DFT results

Sr2CuZn (Amm2) was studied in DFT-r2SCAN, where its room-temperature resistivity equals 20.8 micro-ohm cm.